Simulation summary

[r2SCAN meta-GGA] Zr6Au16Al7 [Fm-3m]: volume of the conventional unit cell = 2057 Å³, number of atoms in the cell = 116, volume per atom = 17.73 Å³
[r2SCAN meta-GGA] cobalt beryllium silicide Co2BeSi [P4/mmm, #123]: unit cell volume = 37.76 Å³, number of atoms in the cell = 4
[r2SCAN meta-GGA] Lu7GeNb7WO32 [P2]: volume of the unit cell = 574.1 Å³, number of formula units Z = 1
[PET-MAD-S 1.6+D3(BJ) (machine-learned potential)] AlB3N4 [Cm, #8]: conventional cell volume (Z = 2) = 111.5 Å³
[r2SCAN+U] thallium uranium chloride TlUCl6 [C2/m, #12]: unit cell volume (Z = 2) = 507.7 Å³, volume per atom = 31.73 Å³
[HSE06 hybrid DFT] NaGeS2 [P2/m, #10]: unit cell volume (8 atoms) = 195.8 Å³
[vdW-DF3-opt1] potassium aluminum selenide KAlSe2 [C2, #5]: cell volume = 517.6 Å³, number of formula units Z = 4
[GGA-PBEsol] Sc-Zr-Ni-Ga compound ScZrNi4Ga2 [Amm2, #38]: volume of the unit cell = 225.2 Å³, number of formula units Z = 2
[r2SCAN meta-GGA] Co6HfZr2Si6 [C2/m]: volume of the conventional unit cell (30 atoms) = 395.9 Å³, volume per atom = 13.20 Å³
[WC] scandium aluminum silicide ScAlSi [Cmcm, #63]: conventional cell volume = 203.6 Å³, number of atoms in the cell = 12
[GGA-PBEsol] TiNb2N3 [P63mc]: volume of the unit cell = 149.9 Å³, number of atoms in the cell = 12
[r2SCAN meta-GGA] Ti4C3As [R-3m, #166]: volume of the conventional unit cell (hexagonal axes) = 282.3 Å³, number of atoms in the cell = 24, volume per atom = 11.76 Å³
[DFT-LDA] Li2BaP2 [I4/mmm]: volume of the conventional unit cell (10 atoms) = 188.2 Å³, volume per atom = 18.82 Å³
[vdW-DF2] Sc5Fe4Ga [P4/mmm]: unit cell volume = 169.2 Å³, number of formula units Z = 1
[r2SCAN meta-GGA] gadolinium disilicate [P21/c, #14]: conventional cell volume = 521.8 Å³, number of atoms in the cell = 44
[revPBE] strontium lead titanium oxide SrPbTi2O6 [Amm2, #38]: unit cell volume = 259.1 Å³, number of atoms in the cell = 20, volume per atom = 12.96 Å³